First-principles data

Task: estimate the a hydrogen-like model (on r2SCAN's band mass) result for Rb on Sr's site in SrMg2P2 in P-3m1 (remark: a hydrogen-like estimate).
Answer: acceptor CTL w.r.t. VBM 0.06 eV and trap depth of the deepest defect level, relative to the nearest band edge 0.06 eV

Task: estimate the r2SCAN+rVV10, against HSE06's band edges result for substitutional P on the Se site in ordered MgTe<sub>0.5</sub>Se<sub>0.5</sub> in R3m.
Answer: acceptor CTL w.r.t. VBM 0.95 eV, trap depth of the deepest defect level, relative to the nearest band edge 0.95 eV, defect emission peak energy 1.25 eV and classical energy barrier to non-radiative capture at the defect 0.90 eV

Q: What does a hydrogen-like model (on r2SCAN's band mass) give for Mg on Al's site in Ga3AlP4 in P-43m (remark: a hydrogen-like estimate)?
A: The acceptor CTL w.r.t. VBM is 0.08 eV and the trap depth of the deepest defect level, relative to the nearest band edge is 0.08 eV.

Task: estimate the r2SCAN, against HSE06's band edges result for substitutional K on the Ba site in BaO in P6<sub>3</sub>/mmc.
Answer: acceptor CTL w.r.t. VBM 0.49 eV and trap depth of the deepest defect level, relative to the nearest band edge 0.49 eV